| Crystal | Space group | Case | Method | Result |
|---|---|---|---|---|
| Ba3ZnSb2O9 | P63/mmc | electrons | HSE06+SOC | highest power factor over relaxation time (300 K) 2.3 ×10¹⁰ W/(m K² s); highest power factor over relaxation time (600 K) 6.8 ×10¹⁰ W/(m K² s); highest power factor over relaxation time (900 K) 12 ×10¹⁰ W/(m K² s) |
| AgGaP2S6 | C2, #5 | electrons as charge carriers | r2SCAN+SOC | highest power factor over relaxation time (with a coefficient of at least 100 microvolt per K, 300 K) 2.4 ×10¹⁰ W/(m K² s); highest power factor over relaxation time (with a coefficient of at least 100 microvolt per K, 600 K) 10 ×10¹⁰ W/(m K² s) |